DFT results

Formula; Symmetry; Method; Result
ZnPb3S2Se2; #139; PET-OMAD-S (machine-learned potential); volume of the unit cell (16 atoms) 399.1 Å³
Sb2O3; #137; GGA-PBE; volume of the unit cell (Z = 4) 359.2 Å³
ZnMgO2; #156; r2SCAN meta-GGA; "volume of the unit cell 47.23 Å³; number of formula units Z 1"
ZnNaP; #129; GGA-PBEsol; "volume of the unit cell 110.0 Å³; number of atoms in the cell 6"
ilmenite-type SnMnO3; #148; GGA-PBE; "volume of the unit cell (hexagonal axes) 377.3 Å³; number of atoms in the cell 30; volume per atom 12.58 Å³"
Be4Na4As3P; #44; GGA-PBEsol; "volume of the unit cell 434.0 Å³; number of formula units Z 2; volume per atom 18.09 Å³"
Cd5MgSe4Te2; #156; HSE06 hybrid DFT; "volume of the unit cell 367.7 Å³; number of atoms in the cell 12; volume per atom 30.64 Å³"
Fe3CoPt3Ni5; Pmm2; SevenNet-l3i5 (machine-learned potential); "volume of the unit cell 149.9 Å³; number of formula units Z 1; volume per atom 12.49 Å³"
Zn4TiZr; #216; r2SCAN meta-GGA; "volume of the unit cell 376.6 Å³; number of formula units Z 4"
GaMg2AgSe4; #121; r2SCAN meta-GGA; "volume of the unit cell (Z = 2) 409.3 Å³; volume per atom 25.58 Å³"
chalcopyrite InLiSe2; #122; MACE-MPA-0 (machine-learned potential); "volume of the unit cell 430.9 Å³; number of atoms in the cell 16"
MgTe; #225; r2SCAN meta-GGA; volume of the unit cell (Z = 4) 210.0 Å³
Hf4CN2; C2/m; r2SCAN meta-GGA; "volume of the unit cell (14 atoms) 189.8 Å³; volume per atom 13.56 Å³"
Co3Ru3NbTa; #99; r2SCAN meta-GGA; "volume of the unit cell 105.5 Å³; number of formula units Z 1; volume per atom 13.19 Å³"
Sr2SbSnBi; P21/m; GGA-PBEsol; volume of the unit cell (10 atoms) 359.2 Å³
GaCrMoC; #186; r2SCAN meta-GGA; volume of the unit cell (Z = 2) 101.4 Å³
D019 GaMn3; #194; r2SCAN meta-GGA; "volume of the unit cell 116.2 Å³; number of formula units Z 2"
Ru16SiGe; C2/m; GFN1-xTB (tight binding); "volume of the unit cell 508.0 Å³; number of formula units Z 2"
Cu4PS; P4/mmm; r2SCAN meta-GGA; "volume of the unit cell 83.34 Å³; number of atoms in the cell 6; volume per atom 13.89 Å³"
Zn3CdMg2S6; #156; MACE-MPA-0+D3(BJ) (machine-learned potential); volume of the unit cell (Z = 1) 256.4 Å³
CaC2; #164; r²SCAN+rVV10; "volume of the unit cell (Z = 3) 170.5 Å³; volume per atom 18.94 Å³"
Ni6NbTi; #194; r2SCAN meta-GGA; "volume of the unit cell 188.0 Å³; number of formula units Z 2"
CuPt-ordered In2AsP; R3m; r2SCAN meta-GGA; volume of the unit cell (hexagonal axes, 12 atoms) 324.7 Å³
Li3Sc3ZrS8; R-3m; r2SCAN meta-GGA; "volume of the unit cell (hexagonal axes) 866.2 Å³; number of atoms in the cell 45; volume per atom 19.25 Å³"